Simulation summary

When Bi<sub>2</sub>ZnO<sub>4</sub> (C2/m) is calculated with DFT-r2SCAN, the energy above the convex hull is 61 meV atom⁻¹, the atomization energy per atom is 3.81 eV per atom, the density is 8.62 g/cc and the spin-orbit-corrected formation energy per atom is -1.205 eV per atom.
We ran DFT-HSE06 on Rb<sub>3</sub>In(IO<sub>3</sub>)<sub>6</sub> (P-1) and found that its calculated electronic band gap is 4.21 eV.
When a titanium substitutional on platinum in L12 Fe<sub>3</sub>Pt (substituted fraction x = 1/8) is calculated with GAM (remark: doubtful: it includes the strain energy of another functional's geometry), the substitution energy is 1.02 eV.
When PtNiSi2 (P21/m) is calculated with DFT-HSE06, the average DOS within approximately ±0.4 eV of the Fermi level is 0.237 states/eV per atom.